Calculated properties

[DFT-LDA] YTiCu5Pd (Pmm2) (remark: doubtful: it includes the strain energy of another functional's geometry): ΔE_mix vs. Pmm2 YTiPd6 and Pmm2 YTiCu6 = -16.43 meV atom⁻¹
[r2SCAN meta-GGA] Al5Ba2Ca3In (P-6m2, hexagonal): mean net atomic charge of Ba from Bader analysis = 1.03 e, mean net atomic charge of Ca from Bader analysis = 1.29 e, mean net atomic charge of In from Bader analysis = -2.11 e, mean net atomic charge of Al from Bader analysis = -0.76 e